| compound | space group | system | theory | transverse speed of sound in a polycrystal [km/s] | elastic Debye temperature [K] |
|---|---|---|---|---|---|
| Cs₂S₂Se₂Sn₂Sr | C2/m, No. 12 | - | optB88-vdW | 1.503 | 153.1 |
| Sc4Si3GeO14 | P1 | - | rigid-ion Morse (force field) | 4.684 | 683.0 |
| Ba₃ClI₂P₃Sr₃ | Cm, No. 8 | - | DFT (PBEsol) | 1.990 | 202.2 |
| Mo-Rh-Ni compound Mo₂RhNi | Pmmm, No. 47 | - | DFT (PBEsol) | 3.458 | 482.4 |
| Pt3AgAu | P1 | - | PET-MAD-S 1.6 (machine-learned potential) | 1.589 | 211.7 |
| cesium beryllium arsenide (CsBeAs) | P4/nmm, No. 129 | - | DFT (PBEsol) | 1.570 | 174.0 |
| PSnTe₂Y₄ | Imma, No. 74 | C2/m atomic arrangement with 62% mixed pairs | MACE-MPA-0 (machine-learned potential) | 2.566 | 278.6 |
| Pb2Sb2O4BrCl | Amm2 | - | MACE-MPA-0 (machine-learned potential) | 1.727 | 210.5 |